Simulation summary

Cu2BiLaO2Se2 (space group P4mm, tetragonal), Pb substitutional on Bi by r2SCAN with HSE06 band edges -> transition level above valence band (0/-1) 0.01 eV, transition level below conduction band (0/-1) 1.00 eV
tin disulfide (space group R-3m, rhombohedral), vacancy on the S sublattice, Wyckoff 6c, x = 0, y = 0, z = 0.14 by r2SCAN+rVV10 with HSE06 band edges (remark: further charges may be stable) -> transition level above valence band (+2/+1) 1.31 eV, transition level below conduction band (+2/+1) 0.96 eV, transition level above valence band (+1/0) 1.39 eV, transition level below conduction band (+1/0) 0.88 eV